Calculations on RbKNaP (P6₃mc, No. 186) with HSE06 yield a unit-cell volume (8 atoms) of 259.6 Å³.
Calculations on Cd₂ZnSe₃ (I4̄m2, No. 119) with PET-MAD-S 1.6 (machine-learned potential) yield a unit-cell volume (12 atoms) of 320.1 Å³.
With HSE06, we obtain for Mg2PN3 (Cmc21) a unit-cell volume (24 atoms) of 256.8 Å³.
With PBEsol, we obtain for HfFe₂Al (Fm3̄m, No. 225) a unit-cell volume of 210.8 Å³ and a number of formula units Z of 4.
Calculations on BaP₈ (P1̄, No. 2) with r2SCAN yield a unit-cell volume of 207.0 Å³, a number of atoms in the cell of 9 and a volume per atom of 23.00 Å³.
With PBEsol, we obtain for indium monoselenide (P6₃/mmc, No. 194) a unit-cell volume (Z = 2) of 97.97 Å³.
With r2SCAN+rVV10, we obtain for Hf3SSe2Te3 (P3m1) a unit-cell volume of 246.7 Å³ and a number of formula units Z of 1.
With r2SCAN+rVV10, we obtain for ReSbSiO₈ (C222₁, No. 20) a unit-cell volume (44 atoms) of 708.4 Å³.
Calculations on kesterite CZTS with PBEsol yield a unit-cell volume of 310.7 Å³ and a number of formula units Z of 2.
With PET-MAD-S 1.6 (machine-learned potential), we obtain for Ti₂Si₃Ge (C2, No. 5) a unit-cell volume of 172.0 Å³, a number of formula units Z of 2 and a volume per atom of 14.33 Å³.
With MS-PBEl, we obtain for ordered Na₀.₅Li₀.₅CsS (C2/m, No. 12) a unit-cell volume (12 atoms) of 434.4 Å³.
Calculations on rubidium nickel tribromide (P6₃/mmc, No. 194) with r2SCAN+U+rVV10 yield a unit-cell volume (Z = 2) of 284.4 Å³ and a volume per atom of 28.44 Å³.